DFT results

Q: What does PBEsol, with the gap widened to HSE06's give for RhSbSe (P213)?
A: The high-frequency dielectric constant with the band gap corrected to the HSE06 value is 19.5 and the ε_static (Eg widened to the HSE06 value) is 26.2.

Q: What does PBEsol, with the gap widened to HSE06's give for cadmium silicon phosphide (CdSiP₂) (I-42d, tetragonal) (carriers: holes)?
A: The high-frequency dielectric constant with the band gap corrected to the HSE06 value is 9.5 and the ε_static (Eg widened to the HSE06 value) is 12.0.

Q: What does PBEsol, with the gap widened to HSE06's give for K₃Cd₂SbO₆ (C2/m, monoclinic)?
A: The high-frequency dielectric constant with the band gap corrected to the HSE06 value is 3.4 and the ε_static (Eg widened to the HSE06 value) is 10.8.